When Al3Co2Ta (P4/mmm, tetragonal) is calculated with mBEEF, the conventional cell volume (Z = 1) is 76.52 Å³.